First-principles data

compound, symmetry, case, theory, remark, result
NbAsO4, Pna21, -, r2SCAN, -, electric field gradient (EFG) V_zz at niobium nuclei 15.7 ×10²¹ V/m²; quadrupole asymmetry parameter for niobium 0.26; size of the Nb NMR quadrupolar coupling C_Q 121 MHz; max. NQR freq. (Nb) 20.1 MHz; electric field gradient (EFG) V_zz at arsenic nuclei -25.5 ×10²¹ V/m²; quadrupole asymmetry parameter for arsenic 0.12
(101)-oriented TlCdBr3 surface, Pnma, "outermost layer Tl, subsurface Br, Tl, Br, Br and Cd, from the bulk band edges", HSE06, -, E_vac − E_CBM 1.75 eV
Dy3CuSiSe7, P63, -, r2SCAN shifted to the HSE06 gap, -, refractive index perpendicular to the c axis at 589 nm 3.03; RI at 589 nm (along c) 2.92
Mn3As, I-4, -, r2SCAN, -, maximum local magnetic moment 3.68 μ_B; magnetisation μ_0M 0.00 T; abs((N_↑ − N_↓)/(N_↑ + N_↓)) at E_F 0.00 %; magnetic energy difference ΔE = E_other − E_FM (lowest-energy other order) -85 meV per magnetic atom
Ba2LaNbO6, C2/m, "O vacancy, site 4i at 0.27 0 0.2", HSE06, further charges may be stable, (2+/1+) thermodynamic transition level above the valence band edge 3.75 eV; (2+/1+) thermodynamic transition level below the conduction band edge 0.83 eV; (1+/0) thermodynamic transition level above the valence band edge 4.34 eV
MgGa2Br8, C2/m, -, r2SCAN + SOC, -, VB spin splitting 0.00 meV; valence-band spin-splitting coefficient α 0.00 eV Å; conduction-band spin splitting 0.00 meV; conduction-band spin-splitting constant α 0.00 eV Å
cubic ZnIn2S4, Fd-3m, -, r2SCAN, -, number of electrons in occupied 3d states per Zn atom 10; DOS-weighted average of E − E_VBM over occupied Zn 3d states -6.14 eV; number of electrons in occupied 5s states per In atom 0.9; DOS-weighted average of E − E_VBM over occupied In 5s states -5.80 eV; number of electrons in occupied 5p states per In atom 1.5; number of electrons in occupied 3p states per S atom 4.8
C16H14CdN6S4, P-1, holes, HSE06 + SOC, "The holes are so heavy that they may hop rather than move in bands, which the calculation assumes", Seebeck coefficient S at T = 600 K and doping concentration 1e+18 cm⁻³ 780 μV/K; Seebeck coefficient S at T = 600 K and doping concentration 1e+19 cm⁻³ 582 μV/K; Seebeck coefficient S at T = 600 K and doping concentration 1e+20 cm⁻³ 384 μV/K; Seebeck coefficient S at T = 600 K and doping concentration 1e+21 cm⁻³ 187 μV/K
HfTaFe2, P4/mmm, -, r2SCAN, -, avg. Bader charge (Hf) 1.25 e; avg. Bader charge (Ta) 0.82 e; avg. Bader charge (Fe) -1.04 e
ordered Mg0.25Zn0.75O, Cm, -, r2SCAN, -, D_calc 4.98 g/cc; formation energy with respect to competing phases 26 meV per atom
LiFeBr4, I-4, -, r2SCAN+U+rVV10, -, highest spin moment in any atom-centred sphere 3.90 μ_B
Pt5Ga3, Pbam, -, r2SCAN, -, Im ε_inter at ħω = 3 eV 13; Im ε_inter at ħω = 5 eV 8.1
RbAg2F4, C2/c, -, r2SCAN, -, energy separation to the next valence band of the same spin 0.00 eV
Ba4ZnTiTa2O12, I41/amd, -, r2SCAN, -, number of electrons in occupied 5d states per Ta atom 2.4; DOS-weighted average of E − E_VBM over occupied Ta 5d states -3.66 eV; number of electrons in occupied 2p states per O atom 5.1; DOS-weighted average of E − E_VBM over occupied O 2p states -2.30 eV
ordered Sb2Se0.75S2.25, P-1, electrons, HSE06, -, max. power factor/τ (T = 300 K) 13 ×10¹⁰ W/(m K² s); max. power factor/τ (T = 600 K) 24 ×10¹⁰ W/(m K² s); max. power factor/τ (T = 900 K) 32 ×10¹⁰ W/(m K² s)
RbLiTlSe2, C2/m, -, r2SCAN+rVV10, -, luminous transmittance T_lum for a 10 nm thin film 84 %; width of the hyperbolic frequency range 1.66 eV; mean imaginary part of the interband dielectric function from 800 to 2500 nm 0.01
ThAl4C4, I4/m, -, "r2SCAN, harmonic", -, "r2SCAN wavenumber of the lowest Γ-point optical phonon (negative when imaginary) -21 cm⁻¹; r2SCAN wavenumber of the highest optical mode at Γ excluding the non-analytical term 811 cm⁻¹; lowest phonon frequency at cell-doubling wave vectors from r2SCAN (negative values denote imaginary modes) -28 cm⁻¹; max. imag. phonon freq. (r2SCAN, listed as negative, 0 if none) -28 cm⁻¹; highest phonon frequency calculated with r2SCAN 821 cm⁻¹"
Mg2CdZnTe4, P-4m2, at 6 GPa, r2SCAN, -, volume change -10.86 %
DyCuAs2, P4/nmm, -, r2SCAN, -, "real dielectric function ε_1(633 nm) 2.3; optical dielectric constant (imaginary part, 633 nm) 12"
amorphous Zr0.9La0.1O1.42N0.35 on monolayer WS2, -, -, r2SCAN with hybrid band edges, a learned potential made the glass; this method failed its lab check, conduction-band offset ΔE_c (Zr0.9La0.1O1.42N0.35 minus WS2) 1.649 eV; valence-band offset ΔE_v (barrier for holes from WS2 into Zr0.9La0.1O1.42N0.35) 0.398 eV
ordered MgSe0.5S0.5, P4/mmm, -, PBEsol, -, highest Γ-point phonon frequency of the simulation cell 264.9 cm⁻¹; alloy formation enthalpy from the Fm-3m parent compounds MgSe and MgS 21.89 meV per atom
BaCa2MoN4, Pmn21, -, r2SCAN, -, number of electrons in occupied 5p states per Ba atom 5.9; DOS-weighted average of E − E_VBM over occupied Ba 5p states -11.78 eV; number of electrons in occupied 4d states per Mo atom 4.0; DOS-weighted average of E − E_VBM over occupied Mo 4d states -3.12 eV; number of electrons in occupied 2p states per N atom 4.4; DOS-weighted average of E − E_VBM over occupied N 2p states -1.63 eV
Co(CH4N2S)2(SCN)2, P-1, -, r2SCAN+rVV10, -, electron DOS mass m_de 16 m_e; conduction-band effective DOS at 300 K 1.7e+21 cm⁻³; CB1–CB2 separation within the CBM spin channel 0.73 eV; hole effective mass 5.0 m_e; hole DOS effective mass 6.2 m_e; N_v at 300 K 3.9e+20 cm⁻³
La5AuSe4, Immm, -, r2SCAN+rVV10, -, avg. Bader charge (La) 1.57 e; avg. Bader charge (Au) -1.85 e; avg. Bader charge (Se) -1.50 e